Computed values

Formula & Symmetry & Functional & Result \\
\hline
CuP$_4$S$_3$Br & Cmce & r2SCAN+rVV10 & electrons per atom (filled shells, Cu 3d) 9.7; band centre from the valence band top (filled shells, Cu 3d) -1.84 eV; electrons per atom (filled shells, P 3p) 3.2; electrons per atom (filled shells, S 3p) 4.3; electrons per atom (filled shells, Br 4p) 5.6; band centre from the valence band top (filled shells, Br 4p) -2.37 eV \\
CoMo2Sb2O10 & C2/c & r2SCAN+U & mean Bader charge (Co) 1.50 e; mean Bader charge (Mo) 2.85 e; mean Bader charge (Sb) 2.00 e; mean Bader charge (O) -1.12 e \\